First-principles data

Compound, Space group, System, Method, Result
BaCuO₂, "Cmmm, #65", -, r²SCAN+D3(BJ)-ATM, N(E) within ~0.4 eV of EF 0.202 states/eV per atom
Rh₆CuNiAl₄, "I4/mmm, #139", -, GGA-PBEsol, N(E) within ~0.4 eV of EF 0.698 states/eV per atom; spin polarization around the Fermi energy -23.38 %; max. atomic spin moment ms 0.804 μ_B
PdNb2S4Se2, C2/m, "Ga substituting for Pd, 1 in 5", TM, N(E) within ~0.4 eV of EF 0.165 states/eV per atom
Li7Mg5Ni4Ag2, Cm, -0.5% biaxial strain in the (001) plane, HSE, N(E) within ~0.4 eV of EF 0.315 states/eV per atom
Nb₂CP, "P6₃/mmc, #194", "As_{P} center, 12.5% As", r²SCAN, N(E) within ~0.4 eV of EF 0.328 states/eV per atom
La₄Ga₃Sn, "Pmm2, #25", -, HSE, N(E) within ~0.4 eV of EF 0.705 states/eV per atom
GdPdBi, F-43m, -, SCAN+rVV10, N(E) within ~0.4 eV of EF 0.060 states/eV per atom; spin polarization around the Fermi energy 24.58 %; max. atomic spin moment ms 6.908 μ_B
MgPt₈, "I4/mmm, #139", -, r²SCAN+rVV10, N(E) within ~0.4 eV of EF 0.933 states/eV per atom
Au₃AgIn₃Bi₂, "C222₁, #20", -, BLYP, N(E) within ~0.4 eV of EF 0.371 states/eV per atom
HfTa2N, P4/nmm, "Zr substituting for Hf, 1 in 8", HSE, N(E) within ~0.4 eV of EF 0.468 states/eV per atom
C11b Cr2Al, I4/mmm, "Cu substituting for Cr, 1 in 18", DFT-LDA, N(E) within ~0.4 eV of EF 0.746 states/eV per atom
TiNiAg, "I4mm, #107", "Au_{Ni} center, 1 in 9", r²SCAN, N(E) within ~0.4 eV of EF 0.472 states/eV per atom
Cd₃HgSb₄AsP₃, "Cm, #8", -, HISS, N(E) within ~0.4 eV of EF 0.324 states/eV per atom; ΔE_mix vs. R3m Cd₃HgSb₄As₄ and R3m Cd₃HgSb₄P₄ 2.668 meV per atom
LaPt2Zn4, P42/mnm, "neutral Pt-on-Zn antisite, 28-atom cell", HSE, N(E) within ~0.4 eV of EF 0.323 states/eV per atom
CoPd₄In₃, "P2/m, #10", "+1.6% biaxial strain in the (001) plane, other dimensions held", HSE12, N(E) within ~0.4 eV of EF 0.256 states/eV per atom; max. atomic spin moment ms 2.014 μ_B
Nb₂Pt₂Ag₃Pd₅, "Cm, #8", -, HSEsol, N(E) within ~0.4 eV of EF 0.316 states/eV per atom; ΔE_mix vs. Cmmm NbPtPd₄ and Cmmm NbPtAg₄ -54.94 meV per atom